Simulation summary

When Li₃Cu(C₅H₄O₃N₂)(C₆H₄O₃N)₂(C₇H₄O₃)·4H₂O in P1, #1 is calculated with r2SCAN+D4 (remark: the magnetic order is undecided), the magnetic moment is 0.00 μB per formula unit.
When LaMnO3 in R-3 is calculated with r2SCAN (remark: not the ground state), the magnetic moment is 1.0 μB per formula unit.
We ran r2SCAN on BaLaNi₃As₃O in P4/nmm, #129 and found that its magnetic moment is 0.00 μB per formula unit.
When YbCu2P2 in I4/mmm is calculated with r2SCAN, the magnetic moment is 0.00 μB per formula unit.
We ran r2SCAN on YNi₄As in Cmmm, #65 and found that its magnetic moment is 0.00 μB per formula unit.
When Sc₂Ge₅ in Pmm2, #25 is calculated with r2SCAN, the magnetic moment is 0.00 μB per formula unit.
We ran r2SCAN+rVV10 on Sc₂SbO₂ in I4/mmm, #139 and found that its magnetic moment is 0.00 μB per formula unit.
When Sc2ZrTiCu8 in I4/mmm is calculated with HSE06 (remark: another spin order may be lower), the magnetic moment is 1.16 μB per formula unit.
We ran r2SCAN+D4 on (HNO₃)₂(Cl₂) in P2₁/c, #14 and found that its magnetic moment is 0.00 μB per formula unit.
When Cs3Au3Bi2 in C2/c is calculated with r2SCAN, the magnetic moment is 0.00 μB per formula unit.
We ran PBE0 on RbCuF4 in P42/m and found that its magnetic moment is 0.00 μB per formula unit.
When SrAg2Sn2 in I4/mmm is calculated with r2SCAN, the magnetic moment is 0.00 μB per formula unit.
We ran r2SCAN on LuMnGa in Pnma and found that its magnetic moment is 0.00 μB per formula unit.
When V₈C₇ in P4₃32, #212 is calculated with r2SCAN, the magnetic moment is 0.00 μB per formula unit.
When KNa11Al4F24 in P1 is calculated with r2SCAN, the magnetic moment is 0.00 μB per formula unit.
When Na₃Mg₂TcO₆ in C2/m, #12 is calculated with r2SCAN, the magnetic moment is 2.00 μB per formula unit.